According to r2SCAN+rVV10 with HSE06 band edges, Sb incorporated on the Te sublattice in ordered Ba$_{0.5}$Ca$_{0.5}$Te$_2$ (P4/nbm) (under the most favorable growth conditions for the defect) has a charge-state 0 formation energy (E$_F$ at the VB maximum) of 1.53 eV and a charge-state -1 formation energy (E$_F$ at the VB maximum) of 1.56 eV.

At the r2SCAN+rVV10 with HSE06 band edges level, the Cu vacancy in GaCuTeSe (Cc) (under the most favorable growth conditions for the defect) shows a charge-state 0 formation energy (E$_F$ at the VB maximum) of 0.42 eV and a charge-state -1 formation energy (E$_F$ at the VB maximum) of 0.45 eV.

According to r2SCAN+rVV10 with HSE06 band edges, a W-on-S antisite defect in 2H-tungsten disulfide (under the most favorable growth conditions for the defect) has a charge-state +2 formation energy (E$_F$ at the VB maximum) of 4.77 eV, a charge-state +1 formation energy (E$_F$ at the VB maximum) of 4.33 eV, a charge-state 0 formation energy (E$_F$ at the VB maximum) of 5.05 eV and a charge-state -1 formation energy (E$_F$ at the VB maximum) of 6.16 eV.

At the r2SCAN+rVV10 with HSE06 band edges level, the Se vacancy in HgMg$_2$Se$_3$ (Cc) (4a site at x = 0.37, y = 0.09, z = 0.12, growth conditions giving the lowest defect formation energy) shows a charge-state +2 formation energy (E$_F$ at the VB maximum) of -0.19 eV, a charge-state 0 formation energy (E$_F$ at the VB maximum) of 1.93 eV, a charge-state -1 formation energy (E$_F$ at the VB maximum) of 4.03 eV and a charge-state -2 formation energy (E$_F$ at the VB maximum) of 5.92 eV.

According to r2SCAN with HSE06 band edges, a S-on-Zn antisite defect in 15R-zinc sulfide (3a site at x = 0, y = 0, z = 0, growth conditions giving the lowest defect formation energy) has a charge-state +2 formation energy (E$_F$ at the VB maximum) of 1.57 eV, a charge-state +1 formation energy (E$_F$ at the VB maximum) of 1.68 eV, a charge-state 0 formation energy (E$_F$ at the VB maximum) of 2.40 eV, a charge-state -1 formation energy (E$_F$ at the VB maximum) of 4.40 eV and a charge-state -2 formation energy (E$_F$ at the VB maximum) of 6.45 eV.

According to r2SCAN+rVV10 with HSE06 band edges, Se on Te's site in In2Te2Se (Cc) (site 4a at 0.15 0.28 0.9, in the growth that favours it most) has a charge-state +2 formation energy (E$_F$ at the VB maximum) of 0.96 eV and a charge-state 0 formation energy (E$_F$ at the VB maximum) of 0.04 eV.

According to r2SCAN with HSE06 band edges, N on Se's site in KCuZrSe3 (Cmcm) (site 8f at 0 0.38 0.55, in the growth that favours it most) has a charge-state 0 formation energy (E$_F$ at the VB maximum) of 1.48 eV and a charge-state -1 formation energy (E$_F$ at the VB maximum) of 1.48 eV.

According to r2SCAN with HSE06 band edges, Pr incorporated on the Sr sublattice in Zr$_3$Sr$_2$O$_8$ (C2/m) (under the most favorable growth conditions for the defect) (remark: further charges may be stable) has a charge-state +1 formation energy (E$_F$ at the VB maximum) of -4.69 eV and a charge-state 0 formation energy (E$_F$ at the VB maximum) of 0.17 eV.

At the r2SCAN+rVV10 with HSE06 band edges level, the In vacancy in ordered InAs$_{0.875}$P$_{0.125}$ (F$\bar{4}$3m) (Wyck. 16e, frac. coords 0.13 0.13 0.13, defect's lowest-energy growth limit) shows a charge-state +1 formation energy (E$_F$ at the VB maximum) of 2.12 eV, a charge-state 0 formation energy (E$_F$ at the VB maximum) of 2.64 eV and a charge-state -3 formation energy (E$_F$ at the VB maximum) of 4.37 eV.

At the r2SCAN+rVV10 with HSE06 band edges level, Sb on Se's site in CsTeSe3 (P21/c) (site 4e at 0.45 0.2 0.58, in the growth that favours it most) shows a charge-state +1 formation energy (E$_F$ at the VB maximum) of 1.23 eV, a charge-state 0 formation energy (E$_F$ at the VB maximum) of 1.27 eV and a charge-state -1 formation energy (E$_F$ at the VB maximum) of 1.53 eV.

According to r2SCAN with HSE06 band edges, Be incorporated on the B sublattice in BABF (BaAl(BO$_3$)F$_2$) (P$\bar{6}$2c) (under the most favorable growth conditions for the defect) (remark: further charges may be stable) has a charge-state 0 formation energy (E$_F$ at the VB maximum) of 3.07 eV and a charge-state -1 formation energy (E$_F$ at the VB maximum) of 4.68 eV.

According to r2SCAN with HSE06 band edges, the Y vacancy in Y$_3$ONS$_2$ (C2/m) (4i, frac. coords. 0.2 0 0.67, growth conditions minimizing the defect's E$_{form}$) has a charge-state +3 formation energy (E$_F$ at the VB maximum) of 2.96 eV, a charge-state +2 formation energy (E$_F$ at the VB maximum) of 3.44 eV, a charge-state +1 formation energy (E$_F$ at the VB maximum) of 4.19 eV, a charge-state 0 formation energy (E$_F$ at the VB maximum) of 5.56 eV, a charge-state -2 formation energy (E$_F$ at the VB maximum) of 8.32 eV and a charge-state -3 formation energy (E$_F$ at the VB maximum) of 10.17 eV.

According to r2SCAN+rVV10 with HSE06 band edges, the O vacancy in Te$_2$SeO$_7$ (Pmn2$_1$) (Wyckoff position 4b (0.16, 0.43, 0.24), chemical potentials fixed by the host's decomposition products) has a charge-state +2 formation energy (E$_F$ at the VB maximum) of -1.82 eV.

According to r2SCAN with HSE06 band edges, the O vacancy in YLa$_3$O$_6$ (Ia$\bar{3}$) (under the most favorable growth conditions for the defect) (remark: further charges may be stable) has a charge-state +2 formation energy (E$_F$ at the VB maximum) of -6.32 eV, a charge-state +1 formation energy (E$_F$ at the VB maximum) of -3.48 eV and a charge-state 0 formation energy (E$_F$ at the VB maximum) of 0.46 eV.

According to r2SCAN with HSE06 band edges, the O vacancy in Ca$_3$SiO (Imma) (under the most favorable growth conditions for the defect) (remark: further charges may be stable) has a charge-state +1 formation energy (E$_F$ at the VB maximum) of 0.70 eV and a charge-state 0 formation energy (E$_F$ at the VB maximum) of 0.82 eV.

At the r2SCAN+rVV10 with HSE06 band edges level, Cl incorporated on the O sublattice in C$_2$H$_{10}$N$_2$O$_6$P$_2$Zn$_2$ (P2$_1$/c) (4e site (0.43, 0.73, 0.2), in equilibrium with the decomposition products of the host) shows a charge-state 0 formation energy (E$_F$ at the VB maximum) of 2.76 eV and a charge-state -1 formation energy (E$_F$ at the VB maximum) of 6.66 eV.